compound	space group	system	expt.	theory	result
LaPtAl	P-6m2	-	-	r²SCAN	theoretical band gap 0.00 eV
Zr2Ag	I4/mmm	+0.75% biaxial strain in the (001) plane	-	PET-OMat-S (machine-learned potential)	lowest optical phonon at the zone centre (negative if imaginary) 109.0 cm⁻¹
lutetium hafnate (Lu2Hf2O7)	P1, No. 1	-	Lu2Hf2O7 (defect-fluorite, Fm-3m): density 9.95 g/cm³	HSE06	theoretical least direct gap 5.52 eV; theoretical band gap with spin-orbit coupling 5.51 eV; density 9.96 g/cm³; energy above competing phases 34 meV/atom
scheelite-type hafnium germanate	-	-	-	r²SCAN	electronic permittivity 4.34; lowest optical vibration at Γ 144 cm⁻¹; highest vibration at Γ, with the longitudinal shift 830 cm⁻¹
lithium zinc molybdenum nitride Li2ZnMo2N4	R3m, No. 160	-	-	r²SCAN	theoretical band gap 0.07 eV
calcium gold arsenide CaAuAs	P6_3/mmc, No. 194	-	-	r²SCAN	density 7.72 g/cm³; energy above competing phases -122 meV/atom; cohesive energy 3.78 eV/atom; states at Fermi level 0.03 per eV per atom
La2InGaO6	P21/c	-	-	r²SCAN	volume 13.0 Å³ per atom
calcium thorium titanium nitride Ca3Th2Ti2N6	I4/mmm, No. 139	-	-	r²SCAN	net magnetic moment 0.00 μB per atom